DFT results

We ran DFT (r2SCAN) on Hf3Mn3Ge2Si [P-62m] and found that its silicon electric field gradient (Vzz) is -1.09 ×10²¹ V/m² and its EFG asymmetry parameter η at the Si site is 0.00.
When KFeZrSe3 [P21/m] is calculated with r2SCAN+rVV10, the b-axis hole effective mass is 4.8 m_e and the a-axis hole mass mh,a is 5.4 m_e.
We ran DFT (r2SCAN) on olivine-type Mg2SiSe4 (0 1 1) (terminated by a half-occupied layer of MgSe2, with Mg beneath) and found that its surface energy γ is 0.55 J/m^2.
When PrAlGe [I41md] is calculated with DFT (r2SCAN), the magnitude of the Ge quadrupole coupling constant is 12.5 MHz and the highest nuclear quadrupole resonance frequency of germanium is 2.01 MHz.
We ran r2SCAN+U on Ba2YCr3O8 [P4/mmm] and found that its C_abs/V of a small sphere in water (400–700 nm) is 5.6 μm²/μm³ and its C_abs/V of a small sphere in water (700–1350 nm) is 2.0 μm²/μm³.
When Ru (0001)/La2SiO5 (−101) is calculated with r2SCAN+rVV10 (remark: this method failed a lab check: a work of adhesion's change between two substrates), the interfacial work of separation is 1.35 J/m^2, the work of adhesion (capped at twice the metal surface energy) is 1.35 J/m^2 and the Young–Dupré contact angle is 126 deg.
When CePd2GeSi [I4mm] is calculated with DFT (r2SCAN), the g(EF) is 0.60 per eV per atom.
When Pt (001)/Si2N2O (010) is calculated with r2SCAN+rVV10 (remark: this method failed its lab check), the interfacial work of separation is 2.37 J/m^2, the work of adhesion (capped at twice the metal surface energy) is 2.37 J/m^2 and the Young–Dupré contact angle is 93 deg.